When the magnesium zinc sulfide Mg$_3$ZnS$_4$ (space group Pmn2$_1$, No. 31) is calculated with the study of doping limits (r2SCAN+rVV10, against HSE06's band edges), the Fermi-level limit for hole doping, measured upward from the top of the valence band is 0.32 eV and the n-type Fermi-level pinning position below the conduction band edge is 0.29 eV.